Calculated properties

At the r2SCAN+rVV10 level, MgHf2N3F (R-3m) shows a conventional cell volume (hexagonal axes, 42 atoms) of 478.4 Å³.